DFT results

Q: What does r2SCAN meta-GGA give for MgGe(BO₃)₂ in R-3, No. 148?
A: The modulus of elasticity in shear is 107 GPa and the Young modulus is 266 GPa.

Task: estimate the r2SCAN meta-GGA result for ThRhSb in F-43m, No. 216.
Answer: modulus of elasticity in shear 47 GPa and Young modulus 125 GPa

Q: What does r2SCAN meta-GGA give for Y₂ZrO₅ in Pnma, No. 62?
A: The modulus of elasticity in shear is 104 GPa, the Young modulus is 263 GPa, the Poisson ratio is 0.26, the crystallographic density Dx is 6.15 g cm⁻³, the incompressibility K is 185 GPa and the universal anisotropy factor AU is 0.08.

Task: estimate the r2SCAN meta-GGA result for ScBe₄C₂N in R-3m, No. 166.
Answer: modulus of elasticity in shear 163 GPa and Young modulus 380 GPa

Task: estimate the r2SCAN meta-GGA result for InGaO2 in R-3m.
Answer: modulus of elasticity in shear 83.0 GPa, Young modulus 211 GPa, Poisson ratio 0.27, crystallographic density Dx 7.12 g cm⁻³, incompressibility K 155 GPa and universal anisotropy factor AU 0.97

Q: What does r2SCAN meta-GGA give for La₃Al₄Sn₂ in P-62m, No. 189?
A: The modulus of elasticity in shear is 35.6 GPa, the Young modulus is 89.8 GPa, the Poisson ratio is 0.26, the crystallographic density Dx is 5.53 g cm⁻³, the incompressibility K is 63.1 GPa and the universal anisotropy factor AU is 0.77.

Q: What does r2SCAN+rVV10 give for Ag₄Sn in P2₁/m, No. 11?
A: The modulus of elasticity in shear is 30 GPa and the Young modulus is 81 GPa.

Q: What does r2SCAN meta-GGA give for TiTaSi2As2 in P4mm?
A: The modulus of elasticity in shear is 103 GPa, the Young modulus is 252 GPa, the Poisson ratio is 0.22, the crystallographic density Dx is 7.59 g cm⁻³, the incompressibility K is 152 GPa and the universal anisotropy factor AU is 0.25.

Task: estimate the r2SCAN meta-GGA result for TaNbO5 in Pnma.
Answer: modulus of elasticity in shear 40.8 GPa, Young modulus 109 GPa, Poisson ratio 0.33, crystallographic density Dx 4.70 g cm⁻³, incompressibility K 108 GPa and universal anisotropy factor AU 0.32

Q: What does r2SCAN meta-GGA give for Li₂Sr₆Cr₂ON₈ in P-1, No. 2?
A: The modulus of elasticity in shear is 46.4 GPa, the Young modulus is 117 GPa, the Poisson ratio is 0.26, the crystallographic density Dx is 4.48 g cm⁻³, the incompressibility K is 79.4 GPa and the universal anisotropy factor AU is 0.61.

When Sb4O5Cl2 (P21/c) is measured, the density is 5 g/cm³.
Q: What does r2SCAN+rVV10 give for Sb₄O₅Cl₂ in P2₁/c, No. 14?
A: The modulus of elasticity in shear is 18.4 GPa, the Young modulus is 47.6 GPa, the Poisson ratio is 0.29, the crystallographic density Dx is 4.98 g cm⁻³, the incompressibility K is 36.0 GPa and the universal anisotropy factor AU is 2.0.

Q: What does r2SCAN meta-GGA give for BaSrZrSnO₆ in F-43m, No. 216?
A: The modulus of elasticity in shear is 98.6 GPa, the Young modulus is 247 GPa, the Poisson ratio is 0.25, the crystallographic density Dx is 6.24 g cm⁻³, the incompressibility K is 165 GPa and the universal anisotropy factor AU is 0.05.

Task: estimate the r2SCAN meta-GGA result for Cd3(AsO4)2 in P21/c.
Answer: modulus of elasticity in shear 28 GPa and Young modulus 74 GPa

Q: What does r2SCAN meta-GGA give for Sc₂AgZn in Cmcm, No. 63?
A: The modulus of elasticity in shear is 36.9 GPa, the Young modulus is 96.7 GPa, the Poisson ratio is 0.31, the crystallographic density Dx is 5.68 g cm⁻³, the incompressibility K is 84.8 GPa and the universal anisotropy factor AU is 1.0.

Task: estimate the r2SCAN meta-GGA result for La₂YScS₆ in P2₁/c, No. 14.
Answer: modulus of elasticity in shear 33.4 GPa, Young modulus 87.1 GPa, Poisson ratio 0.30, crystallographic density Dx 4.16 g cm⁻³, incompressibility K 72.6 GPa and universal anisotropy factor AU 0.41

Q: What does r2SCAN meta-GGA give for Ta₅Si₃B in P6₃/mcm, No. 193?
A: The modulus of elasticity in shear is 146 GPa and the Young modulus is 362 GPa.

Q: What does r2SCAN meta-GGA give for Ni₅Ga₆ in Immm, No. 71?
A: The modulus of elasticity in shear is 61.5 GPa, the Young modulus is 163 GPa, the Poisson ratio is 0.33, the crystallographic density Dx is 8.51 g cm⁻³, the incompressibility K is 158 GPa and the universal anisotropy factor AU is 1.1.

Task: estimate the r2SCAN meta-GGA result for Hf₄GaAlC₂ in P-6m2, No. 187.
Answer: modulus of elasticity in shear 113 GPa, Young modulus 269 GPa, Poisson ratio 0.20, crystallographic density Dx 10.6 g cm⁻³, incompressibility K 147 GPa and universal anisotropy factor AU 0.02

Task: estimate the r2SCAN+rVV10 result for La3Te2S in C2/m.
Answer: modulus of elasticity in shear 31.1 GPa, Young modulus 80.7 GPa, Poisson ratio 0.30, crystallographic density Dx 6.32 g cm⁻³, incompressibility K 65.9 GPa and universal anisotropy factor AU 3.2

Task: estimate the r2SCAN meta-GGA result for B2 ScMg.
Answer: modulus of elasticity in shear 31.7 GPa, Young modulus 79.0 GPa, Poisson ratio 0.25, crystallographic density Dx 2.47 g cm⁻³, incompressibility K 51.9 GPa and universal anisotropy factor AU 3.6

Q: What does r2SCAN meta-GGA give for rock-salt MnN?
A: The modulus of elasticity in shear is 130 GPa and the Young modulus is 322 GPa.

Q: What does r2SCAN+rVV10 give for CdGaSbTe in R3m, No. 160?
A: The modulus of elasticity in shear is 22.6 GPa, the Young modulus is 58.6 GPa, the Poisson ratio is 0.30, the crystallographic density Dx is 5.72 g cm⁻³, the incompressibility K is 47.9 GPa and the universal anisotropy factor AU is 0.63.

Q: What does r2SCAN meta-GGA give for Sc₂NiS in Cmcm, No. 63?
A: The modulus of elasticity in shear is 48 GPa and the Young modulus is 125 GPa.

Task: estimate the r2SCAN meta-GGA result for CaAg₂V₄O₁₂ in P4/nbm, No. 125.
Answer: modulus of elasticity in shear 24.5 GPa, Young modulus 65.4 GPa, Poisson ratio 0.33, crystallographic density Dx 4.07 g cm⁻³, incompressibility K 65.1 GPa and universal anisotropy factor AU 0.02

Q: What does r2SCAN meta-GGA give for IrGe₃₂Si₃₁ in P-43m, No. 215?
A: The modulus of elasticity in shear is 54 GPa and the Young modulus is 134 GPa.

Q: What does r2SCAN meta-GGA give for ZrRhGa in P-62m, No. 189?
A: The modulus of elasticity in shear is 47.3 GPa, the Young modulus is 129 GPa, the Poisson ratio is 0.37, the crystallographic density Dx is 8.65 g cm⁻³, the incompressibility K is 155 GPa and the universal anisotropy factor AU is 2.6.

Q: What does r2SCAN meta-GGA give for Ta₂Fe₃Ru in P6₃/mmc, No. 194?
A: The modulus of elasticity in shear is 79.5 GPa, the Young modulus is 210 GPa, the Poisson ratio is 0.32, the crystallographic density Dx is 12.5 g cm⁻³, the incompressibility K is 198 GPa and the universal anisotropy factor AU is 0.18.

Q: What does r2SCAN meta-GGA give for LaAu2InSi in P4/nmm?
A: The modulus of elasticity in shear is 42.8 GPa, the Young modulus is 112 GPa, the Poisson ratio is 0.31, the crystallographic density Dx is 10.4 g cm⁻³, the incompressibility K is 99.8 GPa and the universal anisotropy factor AU is 0.57.

Q: What does r2SCAN meta-GGA give for Ba2Mg3Al in R-3m?
A: The modulus of elasticity in shear is 16.4 GPa, the Young modulus is 40.8 GPa, the Poisson ratio is 0.24, the crystallographic density Dx is 3.28 g cm⁻³, the incompressibility K is 26.6 GPa and the universal anisotropy factor AU is 0.03.

Q: What does r2SCAN meta-GGA give for CuSi in Immm, No. 71?
A: The modulus of elasticity in shear is 57.0 GPa, the Young modulus is 148 GPa, the Poisson ratio is 0.30, the crystallographic density Dx is 5.51 g cm⁻³, the incompressibility K is 123 GPa and the universal anisotropy factor AU is 0.58.

Task: estimate the r2SCAN meta-GGA result for CeRh₆Ge₄ in P-6m2, No. 187.
Answer: modulus of elasticity in shear 81.6 GPa, Young modulus 214 GPa, Poisson ratio 0.31, crystallographic density Dx 10.2 g cm⁻³, incompressibility K 189 GPa and universal anisotropy factor AU 0.09

Q: What does r2SCAN+rVV10 give for SbTeSe₄ in P2/m, No. 10?
A: The modulus of elasticity in shear is 14.6 GPa, the Young modulus is 38.3 GPa, the Poisson ratio is 0.31, the crystallographic density Dx is 5.79 g cm⁻³, the incompressibility K is 30.6 GPa and the universal anisotropy factor AU is 2.2.